Simulation summary

Task: estimate the HSE06 result for Te on As's site next to a vacancy of In in CuAu-I ordered InGaAs2 [P-4m2] (an ordered alloy).
Answer: total magnetic moment in charge state 0 2 Bohr magnetons, total magnetic moment in charge state -1 1 Bohr magnetons and total magnetic moment in charge state -2 0 Bohr magnetons

Q: What does r2SCAN give for TiTa2Rh5 [Pbam]?
A: The wavelength of the dip in R(λ) is 520 nm and the reflectivity at the dip wavelength is 51 %.

Task: estimate the LDA result for NaLiAg2Sr2S4 [Cm].
Answer: theoretical VBM–CBM gap 1.30 eV

Task: estimate the r2SCAN+U result for CuMgRhO4 [Imma].
Answer: Mg quadrupolar coupling constant CQ (absolute value) 1.09 MHz, frequency of the uppermost Mg NQR line 0.327 MHz, EFG Vzz (Rh) -8.29 ×10²¹ V/m² and η of the EFG at Rh 1

Q: What does r2SCAN+rVV10 give for BaTe2Y [R3m]?
A: The wavelength of the dip in R(λ) is 670 nm and the reflectivity at the dip wavelength is 8 %.

Task: estimate the r2SCAN+D3(BJ)-ATM result for As4S5 [P2_1].
Answer: hole effective mass (harmonic mean over directions) 1.359 mₑ

Task: estimate the r2SCAN with HSE06 band edges result for a Ru interstitial in m-O2Zr (remark: further charges may be stable).
Answer: zero-phonon line energy E_ZPL for capture of a hole by the defect with charge +1 2.72 eV, Franck–Condon relaxation energy on hole trapping by the +1 charge state 1.38 eV, mean energy of the phonons coupled to hole capture by a centre of charge +1 42 meV, classical nonradiative hole-trapping barrier (defect charge +1 before capture) 0.32 eV, emission maximum assuming radiative hole capture by a center of charge +1 1.34 eV and free-to-bound emission linewidth at 300 K (hole capture in charge state +1) 0.69 eV

Task: estimate the HSE06+BSE result for CsF6TlZr [P312].
Answer: binding energy of the lowest Q = 0 exciton 1.910 eV, E_opt (first bright exciton) 4.473 eV and refractive index n at 589 nm with electron-hole interaction 1.626

Q: What does HSE06 give for Li3AgSe2 [Ibam]?
A: The theoretical lowest direct bandgap is 3.15 eV and the theoretical Eg (with SOC) is 3.14 eV.

Q: What does r2SCAN+rVV10 give for cubic zinc selenide (100) on a tetragonal thorium oxytelluride (001) substrate, lattice match 2?
A: The work per unit area to separate the interface into two free surfaces is 0.520 J/m², the closest atomic contact across the interface is 2.88 Å and the interface dipole Δ is 0.345 eV.

Task: estimate the r2SCAN result for BaO5PdY2 [P4/mbm].
Answer: αV/3 at 1000 K 13.5 ×10⁻⁶ K⁻¹

Task: estimate the r2SCAN result for a BaO5Si2(100) slab [C2/c] (half a layer of O termination above half a layer of SiO, half a layer of SiO, half a layer of O and O).
Answer: occupied surface-state energy relative to the VBM 1.17 eV and mean in-plane tensile surface stress -0.7 N/m